{"formula": "Ga3YN4", "sg": "P3m1", "xc": "SevenNet-0+D3(BJ) (machine-learned potential)", "volume of the unit cell (Z = 1) [Å³]": 104.9}